DFT results

| Formula | Space group | Theory | Result |
|---|---|---|---|
| AlNb2TiC2 | P63/mmc, no. 194 | r²SCAN+SOC | volume of the conventional unit cell 156.8 Å³; number of formula units Z 2; volume per atom 13.07 Å³ |
| chalcopyrite MgGeP2 | - | HSE06 hybrid DFT | volume of the conventional unit cell (16 atoms) 352.6 Å³; volume per atom 22.04 Å³ |
| BiSrBaSbO6 | Cm, no. 8 | MS1 | volume of the conventional unit cell (20 atoms) 309.6 Å³; volume per atom 15.48 Å³ |
| ZnCa2O2Br2 | C2/m, no. 12 | HSE06 hybrid DFT | volume of the conventional unit cell 277.2 Å³; number of atoms in the cell 14 |
| ordered NaI0.5Cl0.5 | R-3m, no. 166 | r²SCAN+rVV10 | volume of the conventional unit cell (hexagonal axes, 12 atoms) 323.9 Å³ |
| MgO | Fm-3m | HSE06 hybrid DFT | volume of the conventional unit cell (Z = 4) 74.02 Å³ |
| TlY2CsSe4 | P-6m2, no. 187 | PET-MAD-S 1.6 (machine-learned potential) | volume of the conventional unit cell (8 atoms) 247.1 Å³; volume per atom 30.89 Å³ |
| ReUK2O6 | Fm-3m, no. 225 | r²SCAN+U | volume of the conventional unit cell 558.0 Å³; number of atoms in the cell 40 |
| SrNiAuZn2 | Cmcm | AM05 | volume of the conventional unit cell (20 atoms) 380.0 Å³ |
| WSeTe | C2/m | r²SCAN+D3(BJ) | volume of the conventional unit cell 285.0 Å³; number of formula units Z 4 |
| MoHfSi | P-62m, no. 189 | GGA-PBEsol | volume of the conventional unit cell (9 atoms) 145.2 Å³ |
| CdCl2 | R-3m | BEEF-vdW | volume of the conventional unit cell (hexagonal axes) 247.4 Å³; number of atoms in the cell 9 |
| CdHgSrF6 | P-62c, no. 190 | r²SCAN+rVV10 | volume of the conventional unit cell (18 atoms) 229.1 Å³; volume per atom 12.73 Å³ |
| r-BN | R3m | DFT-LDA | volume of the conventional unit cell (hexagonal axes) 51.88 Å³; number of atoms in the cell 6; volume per atom 8.647 Å³ |
| AgHf | P21/m, no. 11 | HSE12s | volume of the conventional unit cell 80.93 Å³; number of formula units Z 2 |
| Ti6Mn7H2 | C2 | r2SCAN meta-GGA | volume of the conventional unit cell (30 atoms) 393.6 Å³ |
| Au2BeBr4 | I-42m, no. 121 | PET-OMAD-S (machine-learned potential) | volume of the conventional unit cell 387.9 Å³; number of atoms in the cell 14 |
| ordered Mg0.5Zn0.5Se | P-4m2, no. 115 | GGA-PBEsol | volume of the conventional unit cell (4 atoms) 96.69 Å³ |
| InIr2Sc3 | P4/mmm, no. 123 | HSE06 hybrid DFT | volume of the conventional unit cell (6 atoms) 112.1 Å³ |
| Hf2EuSrO6 | Cmmm, no. 65 | r2SCAN meta-GGA | volume of the conventional unit cell 273.6 Å³; number of atoms in the cell 20 |
| MnRb2S2 | Ibam, no. 72 | r2SCAN meta-GGA | volume of the conventional unit cell 588.6 Å³; number of atoms in the cell 20; volume per atom 29.43 Å³ |
| SnGe2SiO8 | Imm2, no. 44 | MACE-MPA-0 (machine-learned potential) | volume of the conventional unit cell 239.7 Å³; number of atoms in the cell 24 |
| beta-HfNBr | - | r²SCAN+D4 | volume of the conventional unit cell (hexagonal axes) 334.4 Å³; number of formula units Z 6 |
| NaTiO2 | I41/amd | r2SCAN meta-GGA | volume of the conventional unit cell (16 atoms) 171.5 Å³; volume per atom 10.72 Å³ |
| AuNaCl2 | Amm2, no. 38 | SevenNet-l3i5 (machine-learned potential) | volume of the conventional unit cell (8 atoms) 198.2 Å³; volume per atom 24.77 Å³ |
| Cd5S2SeTe2 | I-4m2, no. 119 | PET-OMat-S+D3(BJ) (machine-learned potential) | volume of the conventional unit cell 589.0 Å³; number of formula units Z 2 |
| Rb2Sb2Al2O7 | P-3m1, no. 164 | SevenNet-l3i5 (machine-learned potential) | volume of the conventional unit cell 246.3 Å³; number of formula units Z 1 |
| GeHfO3 | Pm-3m, no. 221 | GGA-PBE | volume of the conventional unit cell (5 atoms) 69.58 Å³ |
| TlCrSe2 | P63/mmc | BEEF-vdW | volume of the conventional unit cell (8 atoms) 197.4 Å³; volume per atom 24.68 Å³ |
| In4P6S18 | P21/c, no. 14 | r²SCAN+rVV10 | volume of the conventional unit cell 1258 Å³; number of atoms in the cell 56 |
| MgHgSn2Sb4 | I-4 | SG4 | volume of the conventional unit cell (48 atoms) 1641 Å³ |
| Ag2Mg2Ba | I4/mmm, no. 139 | r2SCAN meta-GGA | volume of the conventional unit cell (10 atoms) 266.1 Å³ |